Simulation summary

## Sc6CrSb2 [P-62m]
DFT-r2SCAN results
unscreened plasma frequency: 1.53 eV
root-mean-square Fermi velocity: 2.87 ×10⁵ m/s
λ × ρ0: 62.8 ×10⁻¹⁶ Ω m²
lowest plasma frequency ωp: 1.16 eV
Drude plasma energy (maximum over directions): 2.08 eV
product of resistivity and electron mean free path along the most favourable axis: 35.1 ×10⁻¹⁶ Ω m²

## Sr2Au6Si3 [P-62m]
DFT-r2SCAN results
unscreened plasma frequency: 4.13 eV
root-mean-square Fermi velocity: 5.46 ×10⁵ m/s
λ × ρ0: 18.0 ×10⁻¹⁶ Ω m²
lowest plasma frequency ωp: 3.53 eV
Drude plasma energy (maximum over directions): 5.13 eV
product of resistivity and electron mean free path along the most favourable axis: 12.0 ×10⁻¹⁶ Ω m²